Simulation summary

crystal  theory  remark  result  lab value
Ti₂AlN(0001)/MnPS₃(001)  r2SCAN+rVV10 with HSE06 band edges  this method failed a lab check: a barrier's change between two metals on one substrate  n-type barrier height 1.85 eV; p-type barrier height 1.14 eV  -
amorphous Ca0.6Al0.4O1.2 on GaN  r2SCAN with hybrid band edges  a learned potential made the glass; this method failed a lab check: barrier for electrons  electron tunneling barrier 1.582 eV  -
Si(111) with a Nb₅Si₃ overlayer, with H segregation  r2SCAN with HSE06 band edges  this method failed its lab check  n-type barrier height 0.33 eV; p-type barrier height 0.78 eV  -
Ti5Si3 on GaAs(001)  r2SCAN with HSE06 band edges  this method failed a lab check: a barrier's change between two contacts on one III–V crystal; this method failed a lab check: a barrier's change between two nitrides or other such compounds on Si or Ge  n-type barrier height 0.750 eV; p-type barrier height 0.475 eV  -
NbGe₂(101̄0)/Sr₂Ta₂O₇(010)  r2SCAN+rVV10 with HSE06 band edges  this method failed a lab check: a barrier's change between two metals on one substrate  n-type barrier height -0.01 eV; p-type barrier height 4.37 eV  -
LaPd₃(111)/SrCaGe(100)  r2SCAN+rVV10 with HSE06 band edges  this method failed a lab check: a barrier's change between two metals on one substrate  n-type barrier height 0.546 eV; p-type barrier height 0.310 eV  -
Cu(111)–NaTaO₃(120) interface  r2SCAN+rVV10 with HSE06 band edges  -  n-type barrier height 0.20 eV  -
Fm-3m VH2(111) on Fd-3m Si(111)  r2SCAN+rVV10 with HSE06 band edges  this method failed a lab check: a barrier's change between two metals on one substrate  n-type barrier height 0.829 eV; p-type barrier height 0.286 eV  -
Mo(110)–TiO2-terminated BaTiO₃(001) interface  r2SCAN+rVV10 with HSE06 band edges  -  n-type barrier height 0.07 eV  -
Ti(0001)/SrO(100)  r2SCAN+rVV10 with HSE06 band edges  this method failed a lab check: a barrier's change between two metals on one substrate  n-type barrier height 0.330 eV; p-type barrier height 4.44 eV  -
Si₀.₅Zr₀.₅O₁.₇₁N₀.₁₉/4H-SiC stack  r2SCAN with hybrid band edges  a learned potential made the glass; this method failed a lab check: barrier for electrons  electron tunneling barrier 1.308 eV  -
TiIr₃(110)/Cu₃NbSe₄(110), fit 2  r2SCAN+rVV10 with HSE06 band edges  this method failed a lab check: a barrier's change between two metals on one substrate  n-type barrier height 1.13 eV; p-type barrier height 1.02 eV  -
1T'-MoTe₂(001)/Al₅C₃N(0001)  r2SCAN+rVV10 with HSE06 band edges  this method failed a lab check: a barrier's change between two metals on one substrate  n-type barrier height 1.65 eV; p-type barrier height 0.646 eV  -
tetragonal YSi₂(001)/CaS(100)  r2SCAN+rVV10 with HSE06 band edges  this method failed a lab check: a barrier's change between two metals on one substrate  n-type barrier height 0.799 eV; p-type barrier height 2.60 eV  -
IrO₂(101)/Li₂O(111)  r2SCAN+rVV10 with HSE06 band edges  this method failed a lab check: a barrier's change between two metals on one substrate  n-type barrier height 4.43 eV; p-type barrier height 2.24 eV  -
P63/m Nb3S4(11-20) on P63/mmc MnTe(10-10)  r2SCAN+rVV10 with HSE06 band edges  this method failed a lab check: a barrier's change between two metals on one substrate  n-type barrier height 0.67 eV; p-type barrier height 0.39 eV  -
Al(110)/SrBi₂Ta₂O₉(100), fit 2  r2SCAN+rVV10 with HSE06 band edges  this method failed a lab check: a barrier's change between two metals on one substrate  n-type barrier height 0.538 eV; p-type barrier height 3.20 eV  -
Al(111)/Sc₂S₃(001)  r2SCAN+rVV10 with HSE06 band edges  this method failed a lab check: a barrier's change between two metals on one substrate  n-type barrier height 0.249 eV; p-type barrier height 1.68 eV  -
Al(110)–MoTe₂ monolayer interface  r2SCAN+rVV10 with HSE06 band edges  this method failed a lab check: a barrier's change between two contacts, against spectra  n-type barrier height 0.433 eV; p-type barrier height 0.943 eV  -
MoSi2 on Si(001)  r2SCAN with HSE06 band edges  this method failed its lab check  n-type barrier height 0.63 eV; p-type barrier height 0.49 eV  MoSi2 on Si: Schottky barrier for electrons = 0.55 eV (n-type), Schottky barrier for holes = 0.55 eV (p-type Si)
TiAlN₂(001) [rock salt (100)]/triclinic HfZrO₄(110) [baddeleyite (110)]  r2SCAN+rVV10 with HSE06 band edges  this method failed a lab check: a barrier's change between two metals on one substrate  n-type barrier height 0.82 eV; p-type barrier height 4.55 eV  -
Ru₅Si₃(010)/Ge(100), fit 2  r2SCAN+rVV10 with HSE06 band edges  this method failed a lab check: a barrier's change between two metals on one substrate  n-type barrier height 0.747 eV; p-type barrier height -0.0764 eV  -
CdTe(001) with an YPt₂ overlayer  r2SCAN with HSE06 band edges  this method failed its lab check  n-type barrier height 0.04 eV; p-type barrier height 1.20 eV  -
Hf2Si on Si(110)  r2SCAN with HSE06 band edges  -  n-type barrier height 0.359 eV; p-type barrier height 0.760 eV  -
Mg(101̄0)–arsenene monolayer interface  r2SCAN+rVV10 with HSE06 band edges  this method failed a lab check: a barrier's change between two contacts, against spectra  n-type barrier height 0.493 eV; p-type barrier height 1.611 eV  -
InAlAs₂(001) with an Y overlayer  r2SCAN with HSE06 band edges  this method failed a lab check: a barrier's change between two contacts on one III–V crystal; this method failed a lab check: a barrier's change between two nitrides or other such compounds on Si or Ge  n-type barrier height 0.345 eV; p-type barrier height 1.01 eV  -
Pm-3m LaPd3(110) on P21 Te2O5(001)  r2SCAN+rVV10 with HSE06 band edges  this method failed a lab check: a barrier's change between two metals on one substrate  n-type barrier height 1.02 eV; p-type barrier height 2.32 eV  -
RuB2 on Ga2AsSb(110)  r2SCAN with HSE06 band edges  this method failed its lab check  n-type barrier height 0.08 eV; p-type barrier height 0.33 eV  -
Ni on GaP(001)  r2SCAN with HSE06 band edges  this method failed a lab check: a barrier's change between two contacts on one III–V crystal; this method failed a lab check: a barrier's change between two nitrides or other such compounds on Si or Ge  n-type barrier height 1.19 eV; p-type barrier height 1.05 eV  Ni on GaP: Schottky barrier for electrons = 1.3 eV (300 K, n-type, chemically etched surface)
MgEr on AlGaN2(000-1)  r2SCAN with HSE06 band edges  this method failed its lab check; 4f levels left out  n-type barrier height 1.30 eV; p-type barrier height 2.88 eV  -
δ-NbN(100)/Sr₂Ge(100)  r2SCAN+rVV10 with HSE06 band edges  this method failed a lab check: a barrier's change between two metals on one substrate  n-type barrier height 0.531 eV; p-type barrier height 0.253 eV  -
Nb₅Se₄(100)/AlGaAs₂(100) [zincblende (110)]  r2SCAN+rVV10 with HSE06 band edges  this method failed a lab check: a barrier's change between two metals on one substrate  n-type barrier height 1.01 eV; p-type barrier height 0.74 eV  -